SrBiO2I (Cmcm, orthorhombic) by DFT (r2SCAN) → thermal pressure coefficient at room temperature (r2SCAN) 1.94 MPa/K, isentropic pressure derivative of temperature (∂T/∂p)_S at room temperature (r2SCAN meta-GGA) 10.1 K/GPa